First-principles data

trigonal Cd2S3Se3Zn4 (P3m1)
functional: PBEsol
remark: without LO-TO splitting
ω_max(Γ): 321 1/cm

monoclinic AuCuSe (P2_1/m)
functional: r2SCAN+rVV10
magnetization M: 0.00 μ_B/atom

hexagonal Ga2LaRh3 (P6/mmm)
functional: r2SCAN
shear elastic modulus: 76 GPa
modulus of elasticity: 196 GPa

cubic BiO6Sr2Ta (Fm-3m)
functional: PBEsol
average electron effective mass: 0.57 m_0

orthorhombic O4S3Y4 (Amm2), hole carriers
functional: HSE06 + SOC
peak relaxation-time-normalized power factor at 300 K: 6.6 ×10¹⁰ W/(m K² s)
peak relaxation-time-normalized power factor at 600 K: 18 ×10¹⁰ W/(m K² s)
peak relaxation-time-normalized power factor at 900 K: 31 ×10¹⁰ W/(m K² s)

rhombohedral CaH2Pd (R-3m)
functional: vdW-DF-cx
lowest q = 0 optical phonon frequency ν_opt (minus sign if imaginary): 135.1 1/cm

cubic AgHf3 (Pm-3n)
functional: PBEsol
volume per atom: 19.9 Å^3/atom

TaAsPCl13 (Cmc21)
functional: r2SCAN+rVV10
E_above_hull: 6 meV atom⁻¹
atomization energy per atom: 3.19 eV/atom
density ρ: 2.80 g cm⁻³
ΔH_f (incl. SOC): -1.189 eV/atom

a-Se-Ge-Ga (25 at.% Ge and 5 at.% Ga, balance Se)
functional: r2SCAN+rVV10
remark: a learned potential made the glass
harmonic specific heat at 100 K: 0.217 kJ/(kg K)
harmonic specific heat at 150 K: 0.263 kJ/(kg K)
harmonic specific heat at 200 K: 0.286 kJ/(kg K)
harmonic specific heat at 250 K: 0.298 kJ/(kg K)
harmonic specific heat at 300 K: 0.306 kJ/(kg K)
harmonic specific heat at 400 K: 0.313 kJ/(kg K)

orthorhombic Co2Fe12O24Zn3 (Imm2)
functional: HSE06
max abs(m) in Fe atomic spheres: 4.02 Bohr magnetons
max abs(m) in Co atomic spheres: 2.88 Bohr magnetons
max abs(m) in O atomic spheres: 0.41 Bohr magnetons

TlMn2InBr8 (C2/m)
functional: HSE06
computed band gap E_g: 3.03 eV

zinc-blende SZn (F-43m)
functional: TASK
computed offset of the lowest direct gap above the band gap from the TASK meta-GGA: 0.00 eV